r²SCAN predicts that FeRuPtGa (F-43m) has an interband imaginary permittivity ε″ at 0.5 eV of 18, an interband imaginary permittivity ε″ at 0.75 eV of 17, an interband imaginary permittivity ε″ at 1 eV of 17, an interband imaginary permittivity ε″ at 1.25 eV of 18, an interband imaginary permittivity ε″ at 1.5 eV of 19 and an interband imaginary permittivity ε″ at 2 eV of 27. r²SCAN gives LaCu<sub>2</sub>InSn (#129) a volume-normalized absorption cross section of a small nanosphere in water (400–700 nm) of 18 μm²/μm³ and a volume-normalized absorption cross section of a small nanosphere in water (700–1350 nm) of 8.1 μm²/μm³. r²SCAN gives LaNi<sub>3</sub>PdGa (#10) an unscreened free-carrier plasma energy ħω_p of 3.48 eV, a lowest bare plasma energy over all polarisations of 2.70 eV, a first (lowest) plasmon energy of 12.35 eV, a plasmonic figure of merit −ε′/ε″ at 633 nm of 0.35, a solar absorptance α<sub>s</sub> (opaque) of 37 % and a T<sub>vis</sub> of a 10 nm film of 24 %. r²SCAN+rVV10 gives Sc<sub>2</sub>GaP (#63) a ρ<sub>calc</sub> of 4.10 g/cc, an E<sub>hull</sub> (compound itself excluded from the hull) of 9 meV atom⁻¹, a cohesive energy (E<sub>coh</sub>) of 4.94 eV atom⁻¹ and a density of states at the Fermi level of 0.47 per eV per atom.